{"compound": "K2YbCuCl6", "space_group": "Fm-3m", "method": "r2SCAN+rVV10", "DOS at the Fermi level [per eV per atom]": 0.51}
{"compound": "MgSi10C10", "space_group": "P3m1", "system": "temperature: 300", "method": "r2SCAN meta-GGA", "maximum directional lattice thermal conductivity at room temperature from the Boltzmann transport equation with r2SCAN [W/(m·K)]": 138.16, "isotope-pure κ_ph at room temperature, averaged over directions (BTE, r2SCAN) [W/(m·K)]": 126.41, "four-phonon scattering fraction for heat-carrying modes at room temperature from the Boltzmann transport equation with r2SCAN [%]": 4.5, "MFP below which phonons contribute 50% of κ_lat at room temperature (r²SCAN, BTE) [nm]": 93.5, "κ_L along a at room temperature (BTE, r2SCAN) [W/(m·K)]": 138.16, "component of the lattice thermal conductivity tensor along b at room temperature (DFT-r2SCAN, BTE) [W/(m·K)]": 138.16}
{"compound": "Sc5ZrN4", "space_group": "C2/m", "method": "r2SCAN meta-GGA", "Re ε_r at 633 nm wavelength": -1.6, "Im(ε) at 633 nm": 11}
{"compound": "Po2Se3", "space_group": "C2/m", "method": "r2SCAN+rVV10", "Re ε_r at 633 nm wavelength": -6.8, "Im(ε) at 633 nm": 48}